Simulation summary

Calculations on Pnma Ca2SiO4(100) on Pna21 MgGeN2(100) with r²SCAN+rVV10 with HSE06 band edges yield a barrier height for holes going from Ca$_{2}$SiO$_{4}$ to MgGeN$_{2}$ of -1.57 eV and a barrier height for electrons going from MgGeN$_{2}$ to Ca$_{2}$SiO$_{4}$ of 0.189 eV. Calculations on SrNbO2N (space group Ima2) with r²SCAN (remark: signs depend on the cell's orientation) yield a nonlinear optical coefficient d$_{33}$ of -40.4 pm/V, a nonlinear optical coefficient d$_{32}$ of -19.3 pm/V and a nonlinear optical coefficient d$_{31}$ of -11.0 pm/V. Calculations on LiSr$_{2}$AgO$_{4}$ (space group P4/mmm, No. 123) (uniaxial strain ε = +1.5% along [001]) with HSE06 yield a theoretical electronic band gap of 2.33 eV. With r²SCAN+U, we obtain for SrMoO$_{3}$ (space group Ibam, No. 72) a net spin moment of 0.00 Bohr magnetons per atom. With r²SCAN, we obtain for Zr3Co2Zn (space group P4/mmm) a C11 of 203 GPa, a C12 of 85.6 GPa, a C13 of 92.3 GPa, a C33 of 184 GPa, a C44 of 63.8 GPa and a C66 of 71.6 GPa. With M06-SX, we obtain for Pb$_{3}$O$_{4}$ (space group Pbam, No. 55) (-0.75% biaxial strain parallel to (100)) a theoretical direct band gap of 2.691 eV. With r²SCAN with HSE06 band edges, we obtain for Zn in an interstitial position in diamond cubic Si (space group Fd$\bar{3}$m, No. 227) (remark: further charges may be stable) a donor level (0/+1) above E$_{v}$ of 0.87 eV and a donor level (0/+1) below E$_{c}$ of 0.28 eV. With r²SCAN, we obtain for Pd$_{2}$RhSe$_{4}$ (space group P$\bar{1}$, No. 2) a palladium 4d occupation number per atom of 8.9, an E$_{F}$-referenced center of mass of the occupied Pd 4d partial DOS of -3.39 eV, a rhodium 4d occupation number per atom of 8.0, an E$_{F}$-referenced center of mass of the occupied Rh 4d partial DOS of -2.87 eV, a selenium 4p occupation number per atom of 4.3 and an E$_{F}$-referenced center of mass of the occupied Se 4p partial DOS of -3.95 eV. Calculations on SrCaAl$_{4}$O$_{8}$ (space group Imm2, No. 44) (at a temperature of 300 K) with r²SCAN yield a phonon thermal conductivity along the a axis of 3.4 W/m-K, a phonon thermal conductivity along b of 3.4 W/m-K and a phonon thermal conductivity parallel to c of 3.6 W/m-K. Calculations on RbCuO (space group I4/mmm) (at 300 K) with r²SCAN yield a phononic part of the thermal conductivity of 2.0 W/m-K, a k$_{L}$ (no isotope scattering) of 2.0 W/m-K, a κ$_{lat}$ (grain size 100 nm) of 1.5 W/m-K, a thermal diffusivity due to phonons of 1.2 mm²/s, a C$_{V}$/V of 1.66 MJ/(m³ K) and a heat-capacity-weighted anharmonic linewidth-to-frequency ratio in percent of 3.8. Calculations on Ca$_{2}$Co$_{12}$P$_{7}$ (space group P$\bar{6}$, No. 174) with r²SCAN yield a maximum atomic magnetic moment μ$_{max}$ of 1.37 μB, a magnetisation μ$_{0M}$ of 0.36 T, an unsigned degree of spin polarisation at E$_{F}$ of 47 % and an E(lowest non-FM order) − E(FM) of 22 meV per magnetic atom. With r²SCAN+rVV10, we obtain for VTe$_{2}$ (space group P$\bar{3}$m1, No. 164) a crystallographic density D$_{x}$ of 6.57 g/cm3, a ΔE vs. competing phases of 105 meV per atom, a cohesive energy of the solid of 3.73 eV atom⁻¹ and a density of states at the Fermi energy of 0.57 per eV per atom. With r²SCAN+rVV10, we obtain for Y$_{8}$SnSb$_{5}$ (space group I$\bar{4}$, No. 82) an yttrium 4d occupation number per atom of 2.1, an E$_{F}$-referenced center of mass of the occupied Y 4d partial DOS of -2.38 eV, a tin 5s occupation number per atom of 1.3, an E$_{F}$-referenced center of mass of the occupied Sn 5s partial DOS of -7.67 eV, a tin 5p occupation number per atom of 3.2 and an E$_{F}$-referenced center of mass of the occupied Sn 5p partial DOS of -2.11 eV. With vdW-DF3-opt2, we obtain for the (010) surface of RuB (space group Immm) (7.4 Å film) (remark: doubtful: it includes the strain energy of another functional's geometry) a surface energy γ of 3.43 J/m^2. With r²SCAN, we obtain for SrPdGe2 (space group Cmcm) a zz component of the Sr electric-field-gradient tensor in its principal axis system of 2.53 ×10²¹ V/m², an EFG asymmetry parameter η at the Sr site of 0.36, a magnitude of the Sr quadrupole coupling constant of 18.7 MHz, a frequency of the uppermost Sr NQR line of 3.08 MHz, a zz component of the Pd electric-field-gradient tensor in its principal axis system of -3.55 ×10²¹ V/m² and an EFG asymmetry parameter η at the Pd site of 0.73. With PET-OMat-S (machine-learned potential), we obtain for GaAl$_{3}$P$_{2}$Sb$_{2}$ (space group P$\bar{4}$m2, No. 115) (uniaxial strain ε = -1% along [001]) a mean atomic volume of 25.0 Å^3/atom.